Simulation summary

compound; space group; case; method; remark; result
MnN (manganese mononitride); P-1; -; DFT (r2SCAN); -; "K/μ 1.47; longitudinal sound velocity 6.25 km/s; vt 3.74 km/s; Debye sound velocity vD 4.13 km/s; Debye temperature 548 K; κ_min 1.5 W/(m·K)"
Mo0.25W0.75Se2 on MoTeS; -; -; r²SCAN+rVV10 with HSE06 band edges; this method failed a lab check: barrier for holes; valence band offset (bottom layer relative to the top layer) -0.854 eV
Ag4HgGe2S7; Cc; mercury-on-germanium antisite (HgGe), site 4a at 0.35 0.33 0.78, in the growth that favours it most; r²SCAN with HSE06 band edges; further charges may be stable; formation energy (EF = Eg/2) 1.34 eV
MgTaAu2; P4/mmm; -; LAK; -; atomic volume 18.0 Å3/atom
CoPtGe4(11-20) surface; R-3m; 6.1 Å film; BEEF-vdW; -; electronic density of states near the Fermi level (within about 0.2 eV) 0.636 states/eV per atom
KPt2S3; R-3m; substitutional selenium impurity at the sulfur site (SeS), in the growth that favours it most; r²SCAN with HSE06 band edges; -; "E_f(q = 0, EF = E_VBM) 0.06 eV; E_f(q = -1, EF = E_VBM) 2.55 eV; E_f(q = -2, EF = E_VBM) 5.28 eV"
SiC(110) [F-43m]/GeS(001) [Pnma] interface, coincidence cell 2; -; -; r²SCAN+rVV10; -; "interfacial work of separation 1.51 J/m^2; minimum atom–atom distance between film and substrate 1.98 Å; interface dipole potential step ΔV 1.10 eV"
SnGeSi2; I-42d; -; DFT (r2SCAN); -; "rms atomic displacement of tin per Cartesian direction at 298 K 0.087 Å; rms atomic displacement of germanium per Cartesian direction at 298 K 0.084 Å; rms atomic displacement of silicon per Cartesian direction at 298 K 0.087 Å"
LaPdSi; P213; substitutional barium impurity at the lanthanum site (BaLa), 12.5% Ba; optB88-vdW; -; electronic density of states near the Fermi level (within about 0.4 eV) 0.568 states/eV per atom
Sc6Co2Pt; Immm; -; DFT (r2SCAN); -; bulk modulus B 88 GPa
LaIn2Ge; P4mm; -; DFT (r2SCAN); -; "450 nm reflectance 57 %; 550 nm reflectance 55 %; 633 nm reflectance 57 %; 650 nm reflectance 57 %"
WAs2 (tungsten diarsenide); C2/m; +3% uniaxial strain along [010], other dimensions held; MS2; -; electronic density of states near the Fermi level (within about 0.2 eV) 0.420 states/eV per atom
V4CN; C2/m; on the lattice of Ta4CN; revTPSS; -; electronic density of states near the Fermi level (within about 0.2 eV) 0.785 states/eV per atom
W2O5 (tungsten pentoxide); P2/m; -; r²SCAN+U; -; "W 5d partial density of states at the Fermi level per eV per W atom 0.33; O 2p partial density of states at the Fermi level per eV per O atom 0.052"
CdZnS2; Pna21; -; DFT (r2SCAN); -; "elastic stiffness C11 101 GPa; elastic stiffness C12 56.3 GPa; elastic stiffness C13 45.0 GPa; elastic stiffness C22 103 GPa; elastic stiffness C23 47.5 GPa; elastic stiffness C33 119 GPa"
V3Si4Ge2; C2; -; PET-OMAD-S (machine-learned potential); -; formation energy -0.47 eV/atom